{"compound": "KAgBi2S4", "space_group": "Cmc21", "method": "PBEsol, harmonic", "top of the phonon spectrum by PBEsol [cm⁻¹]": 299, "most imaginary phonon (negative, or 0 if there is none) by PBEsol [cm⁻¹]": 0, "lowest optical phonon at Γ (negative if imaginary) by PBEsol [cm⁻¹]": 22, "mean frequency of Ag's vibrations by PBEsol [cm⁻¹]": 77, "root-mean-square displacement of Ag along one axis at 298 K by PBEsol [Å]": 0.160, "root-mean-square displacement of Ag along one axis at 0 K by PBEsol [Å]": 0.0527}